[RPBE] Zr4GeN2 in Cmcm, (130) surface: energy of hydrogen adsorption with the revised Perdew–Burke–Ernzerhof (RPBE) functional = -1.25 eV
[r2SCAN meta-GGA] thallium(I) orthovanadate in Imm2: position of the strongest Raman peak = 299 1/cm, percent of the area under the Raman spectrum due to the strongest band = 27, Raman scattering efficiency of the most intense mode = 520 ×10⁻⁹ per cm per sr, total Raman efficiency S_tot = 1900 ×10⁻⁹ per cm per sr, average high-frequency dielectric constant ε∞ = 5.20
[HSE06 hybrid DFT] Y3CdN in Pm-3m: lowest zone-center optical phonon frequency (negative if imaginary) = 102.2 1/cm
[r²SCAN+rVV10] AuCuK2Br6 in I4/mmm: per-atom electron population of the occupied Br(4p) states = 5.5, mean energy of the filled bromine 4p states measured from the valence band edge = -2.60 eV
[r2SCAN meta-GGA] ordered AgCd0.5Zn1.5GaS4 in P1: slope of the CB edge energy vs. temperature at T = 300 K in a fixed cell = -0.19 meV/K, CBM ZPR (fixed lattice) = -44 meV, CB edge energy shift ΔEc at 300 K excluding lattice expansion = -84 meV
[r2SCAN meta-GGA] In5Ni2Y in Immm: per-atom electron population of the occupied In(5p) states = 2.2, indium 5p band centre (filled states only, Fermi level at zero) = -3.68 eV
[r²SCAN+DMFT at 600 K with a fixed double counting, paramagnetic] Al2V5C3 in R-3m: Eg (DMFT, paramagnetic) = 0.0 eV, DMFT mass enhancement 1/Z = 1.19, DMFT electronic specific heat coefficient per formula unit = 14.1 mJ/(mol K²), largest unscreened (instantaneous) local moment along one axis within DMFT = 1.77 Bohr magnetons, DMFT long-time local moment along one axis in the paramagnetic state, maximum over sites = 0.12 Bohr magnetons
[r²SCAN+DMFT at 600 K with a fixed double counting] pyrite-type cobalt ditelluride, double counting: fixed, bands: r2scan, kelvin: 600: magnetic-ion share of the DMFT DOS at the gap edge where that share is smaller (0 if gapless or if a wide band sets the gap) = 0.00 %